With HSE06 hybrid DFT, we obtain for C22H28Cd2Cl2N4O6 (P-1) a calculated band gap Eg of 4.64 eV. With HSE06 hybrid DFT, we obtain for Ni2Te (P-3m1) a calculated band gap Eg of 0.00 eV. With HSE06 hybrid DFT, we obtain for NaZr2PTe2 (R-3m) (on the lattice of NaZr2AsTe2) a calculated band gap Eg of 0.00 eV. With r²SCAN+rVV10, we obtain for NbS3SeW (Pm) a calculated band gap Eg of 0.00 eV. With HSE06 hybrid DFT, we obtain for AlAs4Ge2Li (I-4) a calculated band gap Eg of 1.32 eV. With HSE06 hybrid DFT, we obtain for AlYZr2 (P4/mmm) (lattice fixed to that of ScZr2Al) a calculated band gap Eg of 0.00 eV. Calculations on AsSbSeTe2 (R3m) with SCAN+rVV10 yield a calculated band gap Eg of 0.15 eV. Calculations on CaO6SrZr2 (I-42m) with r²SCAN+rVV10 yield a calculated band gap Eg of 4.31 eV.